First-principles data

- Hg2Mg5S7 (space group I-4m2, no. 119): GGA-PBEsol elastic constant C13 52.14 GPa, elastic constant C33 67.02 GPa, elastic constant C44 26.45 GPa, Poisson's ratio (Hill average) 0.365, longitudinal speed of sound in a polycrystal 4.624 km/s, transverse speed of sound in a polycrystal 2.130 km/s
- Cr5Rh (space group P4/mmm): r²SCAN (remark: doubtful) elastic constant C13 74.63 GPa, elastic constant C33 263.3 GPa, elastic constant C44 106.7 GPa, largest spin moment on one atom 2.727 μB, Poisson's ratio (Hill average) 0.188, longitudinal speed of sound in a polycrystal 5.875 km/s